- Al0.125Ga0.875As/In0.25Ga0.75As0.9375P0.0625 on In0.25Ga0.75As0.9375P0.0625(001): HSE06 with spin–orbit coupling electron barrier from the first layer into the second -0.252 eV, hole barrier from the first layer into the second 0.000428 eV, calculated first layer's gap 1.21 eV, calculated second layer's gap 0.955 eV
- Mg2ZnTe3 [Cc], Mg vacancy, site 4a at 0 0.08 0: r2SCAN+rVV10 with HSE06 band edges emission width at 300 K (electron capture at charge -1) 0.32 eV
- Sc3Mg2Cu2 [Cmmm]: r2SCAN meta-GGA Curie Weiss temperature 62 K
- TaN(100)/phosphorene monolayer junction: r2SCAN+rVV10 with HSE06 band edges (remark: the sheet didn't stay whole; this method failed a lab check: a barrier's change between two contacts, against spectra) electron barrier 0.387 eV, hole barrier 1.13 eV
- ordered Sn0.5Si0.5C3 [Amm2], -1% uniaxial strain parallel to [010]: mBEEF refractive index at 193 nm 1.017, extinction coefficient at 193 nm 0.969
- glassy In–Zn–Sn–O (25.9 at.% In, 8.5 at.% Zn, 6.1 at.% Sn and 59.5 at.% O): r2SCAN+rVV10 (remark: a learned potential made the glass) density 6.628 g/cm³, Young's modulus 106.560 GPa, mean coordination of the cations 5.374, mean bond length 2.117 Å, formation energy -1.741 eV/atom
- Cs2SrThSe4 [P2/m]: r2SCAN+rVV10 mean Bader basin volume (Cs) 39.2 Å³, mean Bader basin volume (Sr) 19.7 Å³, mean Bader basin volume (Th) 22.6 Å³, mean Bader basin volume (Se) 40.8 Å³
- Ba2Cu2HfSe5 [C2/m], electrons: HSE06 with spin–orbit coupling highest power factor over relaxation time (600 K) 16 ×10¹⁰ W/(m K² s)
- SrNiS2 [P4/nmm]: r2SCAN meta-GGA shear modulus 27.1 GPa, Young's modulus 70.4 GPa, Poisson ratio 0.30, density 4.31 g/cm³, hydrostatic bulk modulus 58.2 GPa, universal anisotropy index 1.5
- InGeTe [R-3m], temperature: 300, grain: 1: r2SCAN+rVV10 share of the heat-carrying phonons' scattering that is by four-phonon collisions at 300 K by the Boltzmann equation in r2SCAN 17.2 %, free path beyond which half of the heat is carried at 300 K by the Boltzmann equation in r2SCAN 85.6 nm
- ScHfZrAl [Pmmm]: r2SCAN meta-GGA reflectance (450 nm) 56 %, reflectance (550 nm) 60 %, reflectance (633 nm) 64 %, reflectance (650 nm) 65 %
- alpha-copper(I) gallium oxide, magnesium-for-copper substitution (Mg_Cu), at the chemical potential limit most favorable to the defect: r2SCAN with HSE06 band edges (remark: further charges may be stable) formation energy with Fermi level at valence band top (charge +1) 1.40 eV, formation energy with Fermi level at valence band top (charge 0) 3.78 eV
- HfSnO4 [Cmmm], P = 5 GPa: DFT (PBEsol) lowest optical phonon at the zone centre (negative if imaginary) 91.74 cm⁻¹, mean lattice thermal conductivity at 300 K 30.33 W/(m K), mean lattice thermal conductivity at 300 K with a single isotope of each element 30.87 W/(m K)
- Cs2RbAgCl4 [Cmcm]: r2SCAN+rVV10 shifted to the HSE06 gap onset of direct absorption at 1 per μm 4.67 eV, calculated onset above band gap 0.10 eV, onset of direct absorption at 10 per μm 5.22 eV, direct absorption at 589 nm 0.00 per μm, efficiency of an ideal solar cell 0.5 μm thick by direct absorption 0.0 %
- SrSnV2O8 [C2/c], antisite tin on the vanadium sublattice (Sn_V), at the chemical potential limit most favorable to the defect: r2SCAN with HSE06 band edges formation energy with Fermi level at valence band top (charge +2) 1.59 eV, formation energy with Fermi level at valence band top (charge 0) 3.71 eV, formation energy with Fermi level at valence band top (charge -1) 5.48 eV
- BaMgInSn2 [I-4m2]: r2SCAN meta-GGA quadrupole coupling size (Mg) 2.14 MHz, highest NQR line (Mg) 0.642 MHz, field gradient Vzz (In) 1.29 ×10²¹ V/m², field gradient's asymmetry (In) 0.00, quadrupole coupling size (In) 24.1 MHz, highest NQR line (In) 4.02 MHz